Calculated properties

Task: estimate the hybrid DFT (HSE06) result for Bi1 Ge1 O6 Sb1 (P312).
Answer: calculated electronic band gap 3.74 eV

Task: estimate the r²SCAN+rVV10 result for C15H22AlNO (P-1).
Answer: n(N 2p) per atom summed over filled states 3.6, occupied N 2p band centre relative to the VBM -2.97 eV, n(H 1s) per atom summed over filled states 0.7, occupied H 1s band centre relative to the VBM -5.11 eV, n(Al 3p) per atom summed over filled states 1.2 and occupied Al 3p band centre relative to the VBM -3.51 eV

Task: estimate the DFT (r2SCAN) result for Li4Sc2O5 (Cmmm).
Answer: volume per atom 10.2 A^3/atom

Q: What does DFT-PBEsol give for Pt4 Si3 Sr2 Ta1 (P-4m2) (remark: without LO-TO splitting)?
A: The maximum zone-center phonon frequency (no LO-TO splitting) is 337 cm-1.

Q: What does DFT-PBEsol give for V5Cu (Cmmm)?
A: The bulk modulus is 192 GPa.

Task: estimate the r²SCAN + SOC result for Cd2 In1 Na1 Te4 (I-42m).
Answer: valence-band split-off energy 0.82 eV, valence-band spin splitting 0.00 meV, valence-band spin-splitting strength α_v 0.17 eV Å and conduction-band spin splitting Δ_c 0.00 meV

Q: What does DFT (r2SCAN) give for Mn1 Ru1 Si2 (Pmma)?
A: The magnetic moment at the Mn site is 0.75 Bohr magnetons.

Q: What does hybrid DFT (HSE06) give for Ca4 Mn1 N4 (Pnma)?
A: The calculated minimum vertical gap between the valence and conduction bands is 2.01 eV.

Q: What does DFT (r2SCAN) give for glassy Ni63W20B17 (remark: a learned potential made the glass; this method failed its lab check)?
A: The combined electronic and vibrational thermal conductivity at 100 K is 2.23 W m⁻¹ K⁻¹, the combined electronic and vibrational thermal conductivity at 150 K is 3.20 W m⁻¹ K⁻¹, the combined electronic and vibrational thermal conductivity at 200 K is 4.13 W m⁻¹ K⁻¹, the combined electronic and vibrational thermal conductivity at 250 K is 5.03 W m⁻¹ K⁻¹, the combined electronic and vibrational thermal conductivity at 400 K is 7.70 W m⁻¹ K⁻¹ and the combined electronic and vibrational thermal conductivity at 500 K is 9.47 W m⁻¹ K⁻¹.

Task: estimate the DFT (r2SCAN) result for Al1 Nb6 Pb1 (P4/nmm).
Answer: crystallographic density D_x 8.46 g/cm3, cohesive energy 5.67 eV/atom and density of states at the Fermi energy 0.762 per eV per atom

Task: estimate the DFT (r2SCAN) result for B2 Mg1 O7 U1 (Pbcm) (at a temperature of 300 K).
Answer: force from third-order IFCs as % of that from second-order IFCs at classical thermal displacements 14

Q: What does SCAN+rVV10 give for Au2 Ca1 S4 Si1 (I222)?
A: The optical absorption threshold at 10 per micron is 2.962 eV, the optical reflectance for 589 nm light is 22.65 %, the refractive index at a wavelength of 589 nm is 2.816, the k (589 nm) is 0.021, the refractive index at a wavelength of 193 nm is 2.155 and the k (193 nm) is 1.601.

Task: estimate the DFT (r2SCAN) result for a neutral O vacancy in MgZnO2 (Pmc21) (site 2b at 0.5 0.33 0.11, O-rich).
Answer: unrelaxed defect formation energy 5.46 eV and change in total magnetic moment 0.0 Bohr magnetons

Task: estimate the TM result for rhombohedral BiAlO3 (R3c) (+2.4% biaxial strain in the (11-20) plane, other dimensions held).
Answer: E_strained − E_unstrained 11.77 meV atom⁻¹ and mean in-plane stress σ_∥ (positive = tensile) 7.130 GPa

Task: estimate the DFT (r2SCAN) result for Ca2Pt2In3Ga (Cm).
Answer: reflectance trough wavelength 520 nm and reflectance at the dip minimum 48 %

Task: estimate the DFT (r2SCAN) result for In3 Ir1 (Pnma).
Answer: single-crystal elastic constant C11 136 GPa, single-crystal elastic constant C12 85.2 GPa, single-crystal elastic constant C13 87.6 GPa, single-crystal elastic constant C22 197 GPa, single-crystal elastic constant C23 80.0 GPa and single-crystal elastic constant C33 137 GPa

Task: estimate the r²SCAN + SOC result for HfTe5 (Cmcm) (remark: The undoped crystal's own electrons and holes change the coefficient by 10 μV/K or more up to 10¹⁹ per cm³ at 300 K, up to 10²⁰ at 600 K and up to 10²⁰ at 900 K, and the second set's often at heavier doping and lower temperature too. Those values, of which some even have their sign reversed, hang on the gap, and on giving electrons and holes the same relaxation time. r2SCAN can close a real gap. HSE06 gives these bands a gap of 0.06 eV).
Answer: intrinsic thermopower at 300 K with a scattering rate proportional to the density of states 30 μV/K, intrinsic thermopower at 600 K with a scattering rate proportional to the density of states 56 μV/K and intrinsic thermopower at 900 K with a scattering rate proportional to the density of states 56 μV/K

Task: estimate the r²SCAN+rVV10 result for Bi1 Se4 Tl3 (R-3m).
Answer: density of electronic states at ε_F 0.025 per eV per atom

Task: estimate the r²SCAN+SOC result for an As substitutional on Si in Mg2 Si1 (Pnma) (1 of 16 replaced).
Answer: electronic density of states near the Fermi level (within about 0.4 eV) 0.147 states/eV per atom

Task: estimate the r²SCAN+U result for Bi3 Fe1 O6 (Cmc2_1) (remark: has imaginary modes).
Answer: most negative vibrational frequency of the lattice -91 cm-1, phonon cutoff frequency 650 cm-1 and highest Γ-point LO phonon wavenumber 650 cm-1

Task: estimate the r²SCAN+rVV10 with HSE06 band edges result for Mo(110) in contact with LaAlO3(10−14).
Answer: barrier height Φ_Bn 1.28 eV

Q: What does r²SCAN+U give for Co1 Ga1 O6 Te1 (C2/c)?
A: The a-axis electron effective mass is 5.1 m0 and the effective electron mass in the b direction is 6.1 m0.

Q: What does r²SCAN+rVV10 with HSE06 band edges give for Pna21 MgGeN2(010) on I-4 Cu2ZnSnS4(100)?
A: The valence band offset (MgGeN2 relative to Cu2ZnSnS4) is -1.74 eV and the conduction band offset (MgGeN2 relative to Cu2ZnSnS4) is 1.09 eV.

Q: What does SG4 give for a (0 1 0)-oriented surface of Ag2 Ge1 K2 Se4 (Fddd) (13.7 Å thin film)?
A: The surface electron affinity χ is 3.58 eV.